Computed values

r²SCAN gives La2PdPt3In2 [P3m1] an interband ε_2 at 0.5 eV of 94, an interband ε_2 at 0.75 eV of 46, an interband ε_2 at 1 eV of 30, an interband ε_2 at 1.25 eV of 20, an interband ε_2 at 1.5 eV of 14 and an interband ε_2 at 2 eV of 9.2.